compound; space group; method; remark; result
N4 Ta2 Zr3; P6_3/mmc, hexagonal; GGA-PBEsol; -; "volume of the conventional unit cell (18 atoms) 220.5 Å³; volume per atom 12.25 Å³"
Al3 Ta1; P4/mmm, tetragonal; EAM (force field); doubtful: it relaxed to a cell whose proportions differ from the given one's by over 8%; cell volume V (4 atoms) 68.72 Å³
As4 Cs4 Cu3 Ni1; P1, triclinic; GGA-PBEsol; -; "cell volume 356.0 Å³; number of formula units Z 1"
Cd4 Se3 Te1; P-43m, cubic; GGA-PBEsol; -; "unit cell volume 235.3 Å³; number of atoms in the cell 8"
Ge1 O8 Pt2 Sn1; Immm, orthorhombic; WC; -; "cell volume V (24 atoms) 260.1 Å³; volume per atom 10.84 Å³"
cubic AgNbO3; -; r²SCAN; -; "unit cell volume 62.15 Å³; number of formula units Z 1; volume per atom 12.43 Å³"
Ag1 Li3 Ni3 O8; R-3m, rhombohedral; GGA-PBEsol; -; volume of the conventional unit cell (hexagonal axes, 45 atoms) 418.8 Å³
Cu2 Ge1 Te3; Imm2, orthorhombic; r²SCAN; -; "conventional cell volume (Z = 2) 321.7 Å³; volume per atom 26.81 Å³"
Mo1 Tc2 V1; Fm-3m, cubic; r²SCAN; -; "unit cell volume 229.6 Å³; number of formula units Z 4"
Ir19Al17Si25; Cm; r²SCAN; -; conventional cell volume (122 atoms) 1841 Å³
Co7 Ge6 Ta4; Im-3m, cubic; GGA-PBE; -; unit-cell volume (34 atoms) 461.7 Å³
Ba2 Bi3; Immm, orthorhombic; r²SCAN; -; cell volume (Z = 2) 393.5 Å³
B2 Fe13 Y3; P6/mmm, hexagonal; r²SCAN; -; cell volume V (18 atoms) 246.4 Å³
Au3 Cs3 P2; R-3m, rhombohedral; r²SCAN; -; "conventional cell volume (hexagonal axes) 783.5 Å³; number of atoms in the cell 24"
Cd2Zn4SeS5; P1; HSE; -; "volume of the unit cell 266.2 Å³; number of atoms in the cell 12"
C10H17; P-1, triclinic; r²SCAN+rVV10; -; unit-cell volume (Z = 2) 403.9 Å³